First-principles data

At the MACE-MPA-0 (machine-learned potential) level, PtCoGeSi (P4mm, #99) shows a bulk modulus of 174 GPa.
At the rVV10 level, NbW3S8 (Pm, #6) shows a bulk modulus of 59 GPa.
At the r²SCAN+rVV10 level, KAu3Te2 (P-3m1, #164) shows a bulk modulus of 20 GPa.
At the r2SCAN level, Zr6RuSi2 (P-62m, #189) (at the lattice parameters of Zr6RuGa2) shows a bulk modulus of 112 GPa.
At the r2SCAN level, Mo3PdN (Cmmm, #65) shows a bulk modulus of 282 GPa.
At the PBEsol level, Ba2VO3 (C2/m, #12) shows a bulk modulus of 106 GPa.
At the r2SCAN level, Sc4CoRh2Ga (R-3m, #166) shows a bulk modulus of 118 GPa.
According to MACE-MPA-0 (machine-learned potential), V2TiZr2N5 (R3m, #160) has a bulk modulus of 231 GPa.
According to r²SCAN+rVV10, CaY2Sb2 (P4/mbm, #127) has a bulk modulus of 61 GPa.
At the r2SCAN level, Ti4InC2Te (P-6m2, #187) shows a bulk modulus of 139 GPa.
According to LDA, CdClI (P2_1/m, #11) has a bulk modulus of 20 GPa.
According to r²SCAN+rVV10, CoTeS (P3m1) has a bulk modulus of 57 GPa.
At the r2SCAN level, Ag2Ge2Si2As5P (P1) shows a bulk modulus of 70 GPa.
At the r2SCAN level, SrLaAu3 (Cmcm, #63) shows a bulk modulus of 61 GPa.
According to r2SCAN, TiCuIn (Cmcm, #63) has a bulk modulus of 110 GPa.
Experiment gives EuO (Fm-3m) a bulk modulus of 92 GPa. According to r2SCAN, rock-salt europium monoxide has a bulk modulus of 105 GPa.